DFT results

[DFT (r2SCAN)] tetragonal Al₂AsP (space group #115): unit cell volume = 86.72 Å³, number of formula units Z = 1, volume per atom = 21.68 Å³
[DFT (r2SCAN)] orthorhombic TaNbP₂ (space group #59): unit cell volume = 129.4 Å³, number of formula units Z = 2, volume per atom = 16.17 Å³
[MACE-MPA-0 (machine-learned potential)] rhombohedral MnPdS₂ (space group #166): cell volume (hexagonal axes) = 201.1 Å³, number of formula units Z = 3
[DFT (r2SCAN)] tetragonal NaCuFe₂S₄ (space group #82): unit cell volume = 321.1 Å³, number of atoms in the cell = 16
[SCAN] α-MoO3 (space group Pnma): volume of the unit cell (16 atoms) = 207.5 Å³, volume per atom = 12.97 Å³
[DFT (r2SCAN)] monoclinic Ba₂₀RhRu₁₁O₄₈ (space group #6): unit cell volume = 1271 Å³, number of formula units Z = 1, volume per atom = 15.89 Å³
[PBE+D3(BJ)] monoclinic Sb₆SeTe₈ (space group #8): cell volume (30 atoms) = 927.8 Å³
[AM05] cubic Cu₃Fe (space group #225): cell volume V (Z = 4) = 183.0 Å³
[DFT (PBE)] zinc-blende SiGe (space group F-43m): cell volume = 176.3 Å³, number of formula units Z = 4
[DFT (r2SCAN)] orthorhombic BaSrHf₂O₆ (space group #51): volume of the unit cell = 283.2 Å³, number of atoms in the cell = 20
[rVV10] rhombohedral CaMgAsCl (space group #166): unit cell volume (hexagonal axes) = 593.4 Å³, number of atoms in the cell = 24, volume per atom = 24.73 Å³
[DFT (r2SCAN)] KTaWO6 (space group R3): unit cell volume (hexagonal axes) = 1323 Å³, number of atoms in the cell = 81